Q: What does r²SCAN+rVV10 give for LiVMo3O12 (space group R3)?
A: The unit cell volume (hexagonal axes, 51 atoms) is 592.6 Å³.

Task: estimate the SevenNet-0 (machine-learned potential) result for Ag₃InGa₂Te₆ (space group No. 5).
Answer: unit cell volume 788.8 Å³ and number of atoms in the cell 24

Q: What does DFT (LDA) give for GaAl₂N₃ (space group No. 21)?
A: The unit cell volume is 256.4 Å³, the number of formula units Z is 4 and the volume per atom is 10.68 Å³.

Task: estimate the DFT-r2SCAN result for Ti₅W₃In₂ (space group No. 194).
Answer: unit cell volume (20 atoms) 365.0 Å³ and volume per atom 18.25 Å³